## orthorhombic Au1 Ir5 (#65)
SevenNet-l3i5 (machine-learned potential) results
unit-cell volume (12 atoms): 181.5 Å³

## rhombohedral Fe3 V1 Zr2 (#166)
r2SCAN results
unit-cell volume (hexagonal axes, 18 atoms): 276.7 Å³